{"formula": "Pd18Tl2In25", "sg": "C2/m", "case": "close pair", "xc": "r2SCAN meta-GGA", "closest separation of the Tl atom pair [angstrom]": 3.121}